Simulation summary

Within EAM (force field), Al4CuTi5 (space group P4/mmm) is found to have a cell volume V (10 atoms) of 168.4 Å³.

MgAl2SiN4 (space group I-42m) was studied in r2SCAN+rVV10, where its cell volume V (Z = 2) equals 167.2 Å³ and its volume per atom equals 10.45 Å³.